First-principles data

| compound | symmetry | method | Re ε_r at 633 nm wavelength | imaginary part of the relative permittivity at 633 nm |
|---|---|---|---|---|
| YAu6Sn | C2/m | DFT (r2SCAN) | -16 | 24 |
| Np2Ir3Zn | R-3m | DFT (r2SCAN) | -1.3 | 26 |
| La2Pt4InGe3 | P-4m2 | DFT (r2SCAN) | -1.3 | 11 |
| Ti3CAs | Cmcm | DFT (r2SCAN) | 1.2 | 18 |
| La2GaSn | Amm2 | DFT (r2SCAN) | 7.5 | 18 |
| Ba4Se2BrCl | P2/m | r²SCAN+rVV10 | 0.01 | 0.52 |
| Ti2Fe3Ge | P6_3/mmc | DFT (r2SCAN) | 0.71 | 26 |
| Mn2Pd6B | Fm-3m | DFT (r2SCAN) | -6.8 | 30 |
| Hf2Ni6Pt | C2/m | DFT (r2SCAN) | -2.4 | 24 |
| Y5CoRh4 | P4/mmm | DFT (r2SCAN) | -3.9 | 11 |
| La2ZnGa7 | P-4m2 | DFT (r2SCAN) | -5.0 | 28 |
| ZrBe13 | Fm-3c | DFT (r2SCAN) | 8.8 | 16 |